Calculated properties

Q: What does DFT-r2SCAN give for tetragonal ordered Hf0.5Zr0.5Co2B2 (P4/mmm, No. 123)?
A: The elastic stiffness constant C11 is 452 GPa, the elastic stiffness constant C12 is 174 GPa, the elastic stiffness constant C13 is 160 GPa, the elastic stiffness constant C33 is 387 GPa, the elastic stiffness constant C44 is 202 GPa and the elastic stiffness constant C66 is 236 GPa.

Task: estimate the r2SCAN+rVV10 result for monoclinic BiGeTe3 (C2/m, No. 12).
Answer: elastic stiffness constant C11 52.6 GPa, elastic stiffness constant C12 29.0 GPa, elastic stiffness constant C13 2.6 GPa, elastic stiffness constant C22 69.2 GPa, elastic stiffness constant C23 0.9 GPa and elastic stiffness constant C33 93.0 GPa

Task: estimate the r2SCAN+rVV10 result for triclinic C32H36N8O2Tl2 (P-1, No. 2).
Answer: elastic stiffness constant C44 7.9 GPa, elastic stiffness constant C55 5.1 GPa, elastic stiffness constant C66 4.4 GPa, elastic stiffness constant C14 -2.0 GPa, elastic stiffness constant C15 0.0 GPa and elastic stiffness constant C16 3.2 GPa

Task: estimate the r2SCAN+U result for triclinic Mo2La5O12 (P1, No. 1).
Answer: elastic stiffness constant C44 55.9 GPa, elastic stiffness constant C55 46.0 GPa, elastic stiffness constant C66 52.0 GPa, elastic stiffness constant C14 -6.4 GPa, elastic stiffness constant C15 1.7 GPa and elastic stiffness constant C16 -0.9 GPa

Task: estimate the DFT-r2SCAN result for orthorhombic Hf2CaTeO8 (Cmmm, No. 65).
Answer: elastic stiffness constant C11 436 GPa, elastic stiffness constant C12 18.5 GPa, elastic stiffness constant C13 137 GPa, elastic stiffness constant C22 366 GPa, elastic stiffness constant C23 108 GPa and elastic stiffness constant C33 385 GPa

Task: estimate the DFT-r2SCAN result for double perovskite BiLaSr2O6.
Answer: elastic stiffness constant C44 54.4 GPa, elastic stiffness constant C55 44.6 GPa, elastic stiffness constant C66 63.5 GPa, elastic stiffness constant C15 -0.9 GPa, elastic stiffness constant C25 10.8 GPa and elastic stiffness constant C35 -10.8 GPa

Q: What does r2SCAN+U give for Ca4Mn3SbO12 (P-1)?
A: The elastic stiffness constant C45 is 0.8 GPa, the elastic stiffness constant C46 is -4.4 GPa and the elastic stiffness constant C56 is 6.4 GPa.

Task: estimate the DFT-r2SCAN result for Ru5IrGa6 (Immm).
Answer: elastic stiffness constant C11 375 GPa, elastic stiffness constant C12 176 GPa, elastic stiffness constant C13 139 GPa, elastic stiffness constant C22 338 GPa, elastic stiffness constant C23 177 GPa and elastic stiffness constant C33 374 GPa